crystal & space group & method & remark & result \\
\hline
La8PtP3Te4 & R-3m & r²SCAN+rVV10 & - & single-crystal elastic constant C11 111 GPa; single-crystal elastic constant C12 38.6 GPa; single-crystal elastic constant C13 48.5 GPa; single-crystal elastic constant C33 98.9 GPa; single-crystal elastic constant C44 48.4 GPa; single-crystal elastic constant C14 -17.7 GPa \\
Fe4(PO4)3 & Cc & r²SCAN+U & - & single-crystal elastic constant C44 32.6 GPa; single-crystal elastic constant C55 53.5 GPa; single-crystal elastic constant C66 48.7 GPa; single-crystal elastic constant C15 9.6 GPa; single-crystal elastic constant C25 5.9 GPa; single-crystal elastic constant C35 -15.8 GPa \\
Y2MgAl2 & P4/mbm, tetragonal & r2SCAN meta-GGA & - & single-crystal elastic constant C11 99.7 GPa; single-crystal elastic constant C12 25.5 GPa; single-crystal elastic constant C13 54.1 GPa; single-crystal elastic constant C33 84.3 GPa; single-crystal elastic constant C44 64.0 GPa; single-crystal elastic constant C66 38.0 GPa \\
NbW2 & P-3m1 & r2SCAN meta-GGA & - & single-crystal elastic constant C11 411 GPa; single-crystal elastic constant C12 190 GPa; single-crystal elastic constant C13 208 GPa; single-crystal elastic constant C33 390 GPa; single-crystal elastic constant C44 125 GPa; single-crystal elastic constant C14 21.2 GPa \\
Ta5Cu & C2/m & r2SCAN meta-GGA & - & single-crystal elastic constant C44 81.0 GPa; single-crystal elastic constant C55 65.8 GPa; single-crystal elastic constant C66 76.7 GPa; single-crystal elastic constant C15 -10.5 GPa; single-crystal elastic constant C25 6.2 GPa; single-crystal elastic constant C35 11.7 GPa \\
Ca5Rh2Zn5 & C2/m, monoclinic & r2SCAN meta-GGA & - & single-crystal elastic constant C11 64.7 GPa; single-crystal elastic constant C12 33.9 GPa; single-crystal elastic constant C13 28.7 GPa; single-crystal elastic constant C22 67.1 GPa; single-crystal elastic constant C23 33.0 GPa; single-crystal elastic constant C33 62.3 GPa \\
NiPdSn & P2_1/m, monoclinic & r2SCAN meta-GGA & - & single-crystal elastic constant C46 6.4 GPa \\
Ti4Nb2C3P3 & C2/c & r2SCAN meta-GGA & - & single-crystal elastic constant C46 -0.1 GPa \\
La2Ti2O7 & C2/m, monoclinic & r2SCAN meta-GGA & - & single-crystal elastic constant C11 187 GPa; single-crystal elastic constant C12 85.4 GPa; single-crystal elastic constant C13 92.4 GPa; single-crystal elastic constant C22 108 GPa; single-crystal elastic constant C23 77.6 GPa; single-crystal elastic constant C33 129 GPa \\
Zr3Ni2 & P4/mbm, tetragonal & r2SCAN meta-GGA & elastically unstable & single-crystal elastic constant C11 134 GPa; single-crystal elastic constant C12 169 GPa; single-crystal elastic constant C13 104 GPa; single-crystal elastic constant C33 176 GPa; single-crystal elastic constant C44 42.8 GPa; single-crystal elastic constant C66 49.0 GPa \\
Sr3IrGa3 & C2/m, monoclinic & r2SCAN meta-GGA & - & single-crystal elastic constant C11 51.3 GPa; single-crystal elastic constant C12 30.0 GPa; single-crystal elastic constant C13 28.2 GPa; single-crystal elastic constant C22 42.5 GPa; single-crystal elastic constant C23 47.0 GPa; single-crystal elastic constant C33 70.5 GPa \\
K2AuP & Cmcm, orthorhombic & r²SCAN+rVV10 & - & single-crystal elastic constant C44 22.9 GPa; single-crystal elastic constant C55 6.9 GPa; single-crystal elastic constant C66 9.0 GPa \\
VMnFe6 & Pm-3, cubic & r2SCAN meta-GGA & - & single-crystal elastic constant C11 359 GPa; single-crystal elastic constant C12 37.8 GPa; single-crystal elastic constant C44 65.2 GPa \\
TaCoGe & F-43m, cubic & r2SCAN meta-GGA & - & single-crystal elastic constant C11 354 GPa; single-crystal elastic constant C12 132 GPa; single-crystal elastic constant C44 118 GPa \\
La2IrZn & P21/m & r2SCAN meta-GGA & elastically unstable & single-crystal elastic constant C44 -7.9 GPa; single-crystal elastic constant C55 11.7 GPa; single-crystal elastic constant C66 16.0 GPa; single-crystal elastic constant C15 -1.5 GPa; single-crystal elastic constant C25 0.6 GPa; single-crystal elastic constant C35 -0.5 GPa \\
Pd3Al7 & Im-3m, cubic & r2SCAN meta-GGA & - & single-crystal elastic constant C11 219 GPa; single-crystal elastic constant C12 68.9 GPa; single-crystal elastic constant C44 49.1 GPa \\